r2SCAN meta-GGA run on triclinic Al₂BaSiS₆ (P1, No. 1) finished: electron effective mass m_n* (density of states) = 0.46 m₀, effective conduction band density of states (300 K) = 7.8e+18 cm^-3, energy separation between the two lowest conduction bands = 0.82 eV, hole effective mass = 2.3 m₀, m*_DOS,h = 3.8 m₀, valence band effective density of states N_v at 300 K = 1.9e+20 cm^-3
r2SCAN meta-GGA run on tetragonal Y₂CaF₈ (P4/mmm, No. 123) finished: electron effective mass m_n* (density of states) = 2.4 m₀, effective conduction band density of states (300 K) = 9e+19 cm^-3, energy separation between the two lowest conduction bands = 0.23 eV, hole effective mass = 3.1 m₀, m*_DOS,h = 3.2 m₀, valence band effective density of states N_v at 300 K = 1.4e+20 cm^-3
r2SCAN+rVV10 run on orthorhombic PdFrH (Cmcm, No. 63) finished: electron effective mass m_n* (density of states) = 1.2 m₀, effective conduction band density of states (300 K) = 3.1e+19 cm^-3, energy separation between the two lowest conduction bands = 1.59 eV, hole effective mass = 1.8 m₀, m*_DOS,h = 13 m₀, valence band effective density of states N_v at 300 K = 1.2e+21 cm^-3
r2SCAN meta-GGA run on rhombohedral Ba₃As₂O₈ (R3̄m, No. 166) finished: electron effective mass m_n* (density of states) = 0.44 m₀, effective conduction band density of states (300 K) = 7.2e+18 cm^-3, energy separation between the two lowest conduction bands = 0.67 eV, hole effective mass = 3.9 m₀, m*_DOS,h = 6.1 m₀, valence band effective density of states N_v at 300 K = 3.7e+20 cm^-3
r2SCAN+rVV10 run on CaMgIn2Cl6 (R-3) finished: electron effective mass m_n* (density of states) = 1.5 m₀, effective conduction band density of states (300 K) = 4.5e+19 cm^-3, energy separation between the two lowest conduction bands = 0.13 eV, hole effective mass = 1.7 m₀, m*_DOS,h = 6.0 m₀, valence band effective density of states N_v at 300 K = 3.7e+20 cm^-3
r2SCAN meta-GGA run on monoclinic ReCa₂Na₂O₆ (C2/m, No. 12) finished: electron effective mass m_n* (density of states) = 6.5 m₀, effective conduction band density of states (300 K) = 4.2e+20 cm^-3, ΔE to next CB (same spin) = 0.17 eV, hole effective mass = 12 m₀, m*_DOS,h = 13 m₀, valence band effective density of states N_v at 300 K = 1.2e+21 cm^-3
r2SCAN meta-GGA run on tetragonal ordered BeTe₀.₅S₀.₅ (I4̄2d, No. 122) finished: electron effective mass m_n* (density of states) = 0.55 m₀, effective conduction band density of states (300 K) = 1e+19 cm^-3, energy separation between the two lowest conduction bands = 0.00 eV, hole effective mass = 0.83 m₀, m*_DOS,h = 0.85 m₀, valence band effective density of states N_v at 300 K = 2e+19 cm^-3
r2SCAN+U run on orthorhombic TaCoSr₃O₇ (Fmm2, No. 42) finished: electron effective mass m_n* (density of states) = 1.1 m₀, effective conduction band density of states (300 K) = 3e+19 cm^-3, ΔE to next CB (same spin) = 0.00 eV, hole effective mass = 0.75 m₀, m*_DOS,h = 1.5 m₀, valence band effective density of states N_v at 300 K = 4.8e+19 cm^-3
r2SCAN meta-GGA run on EuSbO2I (Cmcm) finished: electron effective mass m_n* (density of states) = 0.87 m₀, effective conduction band density of states (300 K) = 2e+19 cm^-3, ΔE to next CB (same spin) = 0.06 eV, absolute energy difference between the majority- and minority-spin conduction band edges = 0.09 eV, m*_DOS,h = 40 m₀, valence band effective density of states N_v at 300 K = 6.4e+21 cm^-3
r2SCAN meta-GGA run on monoclinic TaPaO₅ (C2/c, No. 15) finished: electron effective mass m_n* (density of states) = 3.6 m₀, effective conduction band density of states (300 K) = 1.7e+20 cm^-3, energy separation between the two lowest conduction bands = 0.26 eV, hole effective mass = 1.6 m₀, m*_DOS,h = 6.1 m₀, valence band effective density of states N_v at 300 K = 3.8e+20 cm^-3
r2SCAN+rVV10 run on triclinic C₁₀H₁₄Cl₂N₂O₂Pd (P1̄, No. 2) finished: electron effective mass m_n* (density of states) = 10 m₀, effective conduction band density of states (300 K) = 8.4e+20 cm^-3, energy separation between the two lowest conduction bands = 1.12 eV, hole effective mass = 23 m₀, m*_DOS,h = 12 m₀, valence band effective density of states N_v at 300 K = 1.1e+21 cm^-3
r2SCAN+rVV10 run on monoclinic TlGeBrF₂ (P2₁/m, No. 11) finished: electron effective mass m_n* (density of states) = 1.4 m₀, effective conduction band density of states (300 K) = 4.3e+19 cm^-3, energy separation between the two lowest conduction bands = 0.31 eV, hole effective mass = 0.87 m₀, m*_DOS,h = 0.97 m₀, valence band effective density of states N_v at 300 K = 2.4e+19 cm^-3
r2SCAN+U run on monoclinic WPrBa₂O₆ (C2/m, No. 12) finished: electron effective mass m_n* (density of states) = 1.7 m₀, effective conduction band density of states (300 K) = 5.4e+19 cm^-3, ΔE to next CB (same spin) = 0.15 eV, hole effective mass = 3.1 m₀, m*_DOS,h = 3.9 m₀, valence band effective density of states N_v at 300 K = 1.9e+20 cm^-3
r2SCAN meta-GGA run on YPdF5 (P-1) finished: electron effective mass m_n* (density of states) = 4.8 m₀, effective conduction band density of states (300 K) = 2.6e+20 cm^-3, energy separation between the two lowest conduction bands = 2.95 eV, hole effective mass = 14 m₀, m*_DOS,h = 13 m₀, valence band effective density of states N_v at 300 K = 1.2e+21 cm^-3
r2SCAN+rVV10 run on C12H8Br2N2O2Os (Pc) finished: electron effective mass m_n* (density of states) = 8.0 m₀, effective conduction band density of states (300 K) = 5.7e+20 cm^-3, energy separation between the two lowest conduction bands = 0.00 eV, hole effective mass = 4.3 m₀, m*_DOS,h = 5.8 m₀, valence band effective density of states N_v at 300 K = 3.5e+20 cm^-3
r2SCAN+rVV10 run on triclinic C₁₂H₃₄Cl₂N₂O₂ (P1̄, No. 2) finished: electron effective mass m_n* (density of states) = 1.0 m₀, effective conduction band density of states (300 K) = 2.5e+19 cm^-3, energy separation between the two lowest conduction bands = 0.17 eV, hole effective mass = 20 m₀, m*_DOS,h = 15 m₀, valence band effective density of states N_v at 300 K = 1.4e+21 cm^-3
r2SCAN meta-GGA run on SrCu2S2 (Fddd) finished: electron effective mass m_n* (density of states) = 0.23 m₀, effective conduction band density of states (300 K) = 2.7e+18 cm^-3, energy separation between the two lowest conduction bands = 0.03 eV, hole effective mass = 0.64 m₀, m*_DOS,h = 0.57 m₀, valence band effective density of states N_v at 300 K = 1.1e+19 cm^-3
r2SCAN+U run on monoclinic NbMnO₄ (C2/m, No. 12) finished: electron effective mass m_n* (density of states) = 2.6 m₀, effective conduction band density of states (300 K) = 1.1e+20 cm^-3, ΔE to next CB (same spin) = 0.18 eV, hole effective mass = 3.8 m₀, m*_DOS,h = 6.6 m₀, valence band effective density of states N_v at 300 K = 4.3e+20 cm^-3
r2SCAN meta-GGA run on hexagonal CsV₃O₁₂Se₂ (P6₃, No. 173) finished: electron effective mass m_n* (density of states) = 14 m₀, effective conduction band density of states (300 K) = 1.3e+21 cm^-3, energy separation between the two lowest conduction bands = 0.00 eV, hole effective mass = 5.0 m₀, m*_DOS,h = 15 m₀, valence band effective density of states N_v at 300 K = 1.4e+21 cm^-3
r2SCAN meta-GGA run on trigonal MoY₂Ra₃O₉ (P3̄m1, No. 164) finished: electron effective mass m_n* (density of states) = 3.5 m₀, effective conduction band density of states (300 K) = 1.7e+20 cm^-3, energy separation between the two lowest conduction bands = 0.12 eV, hole effective mass = 3.4 m₀, m*_DOS,h = 6.7 m₀, valence band effective density of states N_v at 300 K = 4.4e+20 cm^-3
r2SCAN meta-GGA run on monoclinic BaBeAsO₄F (Cc, No. 9) finished: electron effective mass m_n* (density of states) = 0.54 m₀, effective conduction band density of states (300 K) = 1e+19 cm^-3, energy separation between the two lowest conduction bands = 1.24 eV, hole effective mass = 12 m₀, m*_DOS,h = 17 m₀, valence band effective density of states N_v at 300 K = 1.7e+21 cm^-3
r2SCAN+U run on monoclinic Ni₂Tl₂TeO₆ (C2/m, No. 12) finished: electron effective mass m_n* (density of states) = 1.0 m₀, effective conduction band density of states (300 K) = 2.6e+19 cm^-3, ΔE to next CB (same spin) = 0.85 eV, hole effective mass = 0.93 m₀, m*_DOS,h = 1.5 m₀, valence band effective density of states N_v at 300 K = 4.7e+19 cm^-3
r2SCAN meta-GGA run on monoclinic LaCN₂Cl (P2₁/m, No. 11) finished: electron effective mass m_n* (density of states) = 3.5 m₀, effective conduction band density of states (300 K) = 1.6e+20 cm^-3, energy separation between the two lowest conduction bands = 0.16 eV, hole effective mass = 4.2 m₀, m*_DOS,h = 10 m₀, valence band effective density of states N_v at 300 K = 8.5e+20 cm^-3
r2SCAN+rVV10 run on monoclinic OsO₂F₃ (Pc, No. 7) finished: electron effective mass m_n* (density of states) = 17 m₀, effective conduction band density of states (300 K) = 1.7e+21 cm^-3, energy separation between the two lowest conduction bands = 0.00 eV, m*_DOS,h = 26 m₀, valence band effective density of states N_v at 300 K = 3.4e+21 cm^-3, energy separation between the two highest valence bands = 0.00 eV
r2SCAN meta-GGA run on orthorhombic BeNa₂Ge₂O₆ (Fdd2, No. 43) finished: electron effective mass m_n* (density of states) = 0.46 m₀, effective conduction band density of states (300 K) = 7.7e+18 cm^-3, energy separation between the two lowest conduction bands = 1.23 eV, hole effective mass = 15 m₀, m*_DOS,h = 7.2 m₀, valence band effective density of states N_v at 300 K = 4.8e+20 cm^-3
r2SCAN+rVV10 run on monoclinic AcPmNa₂Te₄ (P2/m, No. 10) finished: electron effective mass m_n* (density of states) = 0.72 m₀, effective conduction band density of states (300 K) = 1.5e+19 cm^-3, energy separation between the two lowest conduction bands = 0.07 eV, hole effective mass = 0.92 m₀, m*_DOS,h = 2.4 m₀, valence band effective density of states N_v at 300 K = 9.5e+19 cm^-3
r2SCAN+rVV10 run on triclinic Sn₂PuRbBr₈ (P1̄, No. 2) finished: electron effective mass m_n* (density of states) = 10 m₀, effective conduction band density of states (300 K) = 8.5e+20 cm^-3, ΔE to next CB (same spin) = 0.01 eV, absolute energy difference between the majority- and minority-spin conduction band edges = 1.54 eV, m*_DOS,h = 12 m₀, valence band effective density of states N_v at 300 K = 1e+21 cm^-3
r2SCAN meta-GGA run on Sc5Tc2O12 (C2/m) finished: electron effective mass m_n* (density of states) = 2.0 m₀, effective conduction band density of states (300 K) = 7.2e+19 cm^-3, ΔE to next CB (same spin) = 0.00 eV, absolute energy difference between the majority- and minority-spin conduction band edges = 0.41 eV, hole effective mass = 5.6 m₀, m*_DOS,h = 6.2 m₀
r2SCAN meta-GGA run on Bi2InTaO7 (Imma) finished: electron effective mass m_n* (density of states) = 0.58 m₀, effective conduction band density of states (300 K) = 1.1e+19 cm^-3, energy separation between the two lowest conduction bands = 0.75 eV, hole effective mass = 2.8 m₀, m*_DOS,h = 3.6 m₀, valence band effective density of states N_v at 300 K = 1.7e+20 cm^-3
r2SCAN+rVV10 run on trigonal Zr₃TeCl₇ (P3m1, No. 156) finished: electron effective mass m_n* (density of states) = 6.8 m₀, effective conduction band density of states (300 K) = 4.4e+20 cm^-3, ΔE to next CB (same spin) = 0.26 eV, hole effective mass = 8.4 m₀, m*_DOS,h = 7.8 m₀, valence band effective density of states N_v at 300 K = 5.4e+20 cm^-3
r2SCAN meta-GGA run on T′-phase CuPr₂O₄ finished: electron effective mass m_n* (density of states) = 2.4 m₀, effective conduction band density of states (300 K) = 9.1e+19 cm^-3, ΔE to next CB (same spin) = 4.55 eV, hole effective mass = 0.53 m₀, m*_DOS,h = 2.6 m₀, valence band effective density of states N_v at 300 K = 1.1e+20 cm^-3
r2SCAN meta-GGA run on orthorhombic SnNa₄O₄ (Cmcm, No. 63) finished: electron effective mass m_n* (density of states) = 0.41 m₀, effective conduction band density of states (300 K) = 6.5e+18 cm^-3, energy separation between the two lowest conduction bands = 2.43 eV, hole effective mass = 5.6 m₀, m*_DOS,h = 7.1 m₀, valence band effective density of states N_v at 300 K = 4.8e+20 cm^-3